DFT results

formula, symmetry, method, remark, result
Fe-Pt compound FePt5, #65, DFT-PBEsol, -, unit cell volume 174.6 Å³; number of formula units Z 2
InAl2P3, I-4m2, PET-OMAD-S (machine-learned potential), -, unit cell volume 263.7 Å³; number of atoms in the cell 12
Cs2SeSO5, #1, hybrid DFT (HSE06), -, unit cell volume 225.8 Å³; number of formula units Z 1
Zr2BiO2, I4/mmm, DFT-PBEsol, doubtful: it relaxed to a cell whose proportions differ from the given one's by over 8%, unit cell volume 158.5 Å³; number of atoms in the cell 10
CoNi2OF4, #36, PBE+U, -, unit cell volume (Z = 4) 404.2 Å³
ZrNbN2, R-3m, PW91, -, unit cell volume (hexagonal axes) 138.0 Å³; number of atoms in the cell 12
Ti6CrFe14AlSi6, R-3, DFT (r2SCAN), -, "unit cell volume (hexagonal axes, 84 atoms) 944.2 Å³; volume per atom 11.24 Å³"
Li-Ba-Ca compound LiBa3Ca4, #166, DFT (r2SCAN), -, "unit cell volume (hexagonal axes, Z = 3) 1168 Å³; volume per atom 48.68 Å³"
W3MoS4Se4, #187, PBE+D3(BJ), -, unit cell volume (12 atoms) 222.7 Å³; volume per atom 18.55 Å³
BaZnGe, P63/mmc, BEEF-vdW, -, unit cell volume 172.4 Å³; number of formula units Z 2; volume per atom 28.73 Å³
hafnium germanate, #13, DFT-PBEsol, -, unit cell volume 146.9 Å³; number of atoms in the cell 12; volume per atom 12.24 Å³
zinc selenide, #225, DFT (r2SCAN), -, unit cell volume 150.3 Å³; number of formula units Z 4
TmAgTe2 (thulium silver telluride), #156, DFT (r2SCAN), -, unit cell volume 124.7 Å³; number of atoms in the cell 4
TlAlTe2 (thallium aluminum telluride), #140, DFT (r2SCAN), -, unit cell volume 512.5 Å³; number of atoms in the cell 16
Rb2PtTe2 (rubidium platinum telluride), #71, DFT (r2SCAN), -, unit cell volume 354.3 Å³; number of formula units Z 2
LaLu3W6O24 (lanthanum lutetium tungsten oxide), #1, DFT-PBEsol, -, unit cell volume 455.3 Å³; number of atoms in the cell 34; volume per atom 13.39 Å³